Computed values

compound  space group  theory  result
ScInN2  Pmn21, orthorhombic  PET-OMAD-S (machine-learned potential)  unit cell volume (8 atoms) 118.5 Å³; volume per atom 14.81 Å³
ScGaO3  Pcca  MACE-MPA-0+D3(BJ) (machine-learned potential)  conventional cell volume 234.7 Å³; number of formula units Z 4
LiPtIO6  P-31c, trigonal  r²SCAN  volume of the unit cell 211.1 Å³; number of formula units Z 2; volume per atom 11.73 Å³
CoBr3  Cmc21, orthorhombic  r²SCAN  volume of the conventional unit cell (16 atoms) 519.7 Å³